According to r²SCAN, monoclinic SrCaLaSbO6 [Pc] has an electron density of states mass of 0.65 m_e, an effective density of conduction states at 300 K of 1.3e+19 per cm³, a distance to the next conduction band of 0.22 eV, a hole mass of 6.0 m_e, a hole density of states mass of 8.5 m_e and an effective density of valence states at 300 K of 6.2e+20 per cm³.
According to r²SCAN, LaBiO2Te [I4mm] has an electron density of states mass of 0.29 m_e, an effective density of conduction states at 300 K of 3.9e+18 per cm³, a distance to the next conduction band of 1.60 eV, a hole mass of 0.69 m_e, a hole density of states mass of 4.7 m_e and an effective density of valence states at 300 K of 2.6e+20 per cm³.
At the r2SCAN+rVV10 level, monoclinic SnH4 [C2/c] shows an electron density of states mass of 1.5 m_e, an effective density of conduction states at 300 K of 4.5e+19 per cm³, a distance to the next conduction band of 0.10 eV, a hole mass of 1.5 m_e, a hole density of states mass of 5.3 m_e and an effective density of valence states at 300 K of 3.1e+20 per cm³.
According to r2SCAN+rVV10, triclinic C16H18ClN3O2 [P-1] has an electron density of states mass of 12 m_e, an effective density of conduction states at 300 K of 1e+21 per cm³, a distance to the next conduction band of 0.04 eV, a hole mass of 10 m_e, a hole density of states mass of 8.4 m_e and an effective density of valence states at 300 K of 6.1e+20 per cm³.
According to r²SCAN, tetragonal Ag2TiF6 [P42/mnm] has an electron density of states mass of 5.3 m_e, an effective density of conduction states at 300 K of 3e+20 per cm³, a distance to the next conduction band of 0.05 eV, a hole mass of 11 m_e, a hole density of states mass of 17 m_e and an effective density of valence states at 300 K of 1.7e+21 per cm³.
At the r²SCAN level, rhombohedral Ca2LaNbO6 [R3] shows an electron density of states mass of 16 m_e, an effective density of conduction states at 300 K of 1.6e+21 per cm³, a distance to the next conduction band of 0.01 eV, a hole mass of 4.7 m_e, a hole density of states mass of 13 m_e and an effective density of valence states at 300 K of 1.2e+21 per cm³.
According to r²SCAN, monoclinic TlPu(SO4)2 [C2/m] has an electron density of states mass of 12 m_e, an effective density of conduction states at 300 K of 1e+21 per cm³, a distance to the next conduction band of its spin of 0.01 eV, a distance to the conduction bottom of the other spin of 1.58 eV, a hole density of states mass of 30 m_e and an effective density of valence states at 300 K of 4.1e+21 per cm³.
According to r2SCAN+U, orthorhombic Na2InVF8 [Cmmm] has an electron density of states mass of 28 m_e, an effective density of conduction states at 300 K of 3.8e+21 per cm³, a distance to the next conduction band of its spin of 1.03 eV, a distance to the conduction bottom of the other spin of 0.91 eV, a hole mass of 48 m_e and a hole density of states mass of 14 m_e.
According to r2SCAN+rVV10, monoclinic BaYCuTe3 [P21/m] has an electron density of states mass of 0.84 m_e, an effective density of conduction states at 300 K of 1.9e+19 per cm³, a distance to the next conduction band of 0.44 eV, a hole mass of 0.77 m_e, a hole density of states mass of 1.4 m_e and an effective density of valence states at 300 K of 4e+19 per cm³.
At the r²SCAN level, HoErO2(CN2) [P3m1] shows an electron density of states mass of 0.72 m_e, an effective density of conduction states at 300 K of 1.5e+19 per cm³, a distance to the next conduction band of 1.21 eV, a hole mass of 2.9 m_e, a hole density of states mass of 7.9 m_e and an effective density of valence states at 300 K of 5.6e+20 per cm³.
At the r²SCAN level, hexagonal Ca3La3(BO3)5 [P63mc] shows an electron density of states mass of 37 m_e, an effective density of conduction states at 300 K of 5.5e+21 per cm³, a distance to the next conduction band of 0.00 eV, a hole mass of 1.9 m_e, a hole density of states mass of 1.7 m_e and an effective density of valence states at 300 K of 5.6e+19 per cm³.
According to r2SCAN+U+rVV10, monoclinic TlSrTiCl6 [Cc] has an electron density of states mass of 8.4 m_e, an effective density of conduction states at 300 K of 6.1e+20 per cm³, a distance to the next conduction band of its spin of 0.00 eV, a distance to the conduction bottom of the other spin of 0.59 eV, a hole mass of 6.8 m_e and a hole density of states mass of 4.1 m_e.